Simulation summary

Task: estimate the HSE06 result for YHg2Al2 (space group I4/mmm, #139).
Answer: cell volume V 213.5 Å³, number of formula units Z 2 and volume per atom 21.35 Å³

Q: What does SevenNet-l3i5 (machine-learned potential) give for Co2FeSi (space group P42/mmc, #131)?
A: The cell volume V (Z = 4) is 178.7 Å³ and the volume per atom is 11.17 Å³.

Q: What does EAM (force field) give for TiFeNiAl (space group F-43m, #216)?
A: The cell volume V is 222.3 Å³ and the number of formula units Z is 4.

Q: What does MACE-MPA-0 (machine-learned potential) give for LaAlO3 (space group P3m1)?
A: The cell volume V is 191.0 Å³ and the number of formula units Z is 3.